Computed values

Mg₂NiWO₆ (P2₁/c, monoclinic) by r²SCAN+U → E_above_hull 85 meV/atom, density ρ 6.34 g/cm3
Ca2Y3Si3O13 (P63/m) by r2SCAN meta-GGA → E_above_hull 37 meV/atom, atomisation energy per atom 6.61 eV atom⁻¹, density ρ 4.06 g/cm3
ZnSnP₄O₁₂ (C2/c, monoclinic) by r2SCAN meta-GGA → E_above_hull 82 meV/atom, atomisation energy per atom 5.01 eV atom⁻¹, density ρ 3.38 g/cm3, ΔH_f (incl. SOC) -2.094 eV atom⁻¹
Rb₃Dy₂ErS₆ (C2/m, monoclinic) by r²SCAN+rVV10 (remark: 4f levels left out) → E_above_hull 0.0 meV/atom, density ρ 4.88 g/cm3